## monoclinic V<sub>2</sub>Pd<sub>5</sub>Pt<sub>5</sub> (#12)
r2SCAN results
bulk modulus: 215 GPa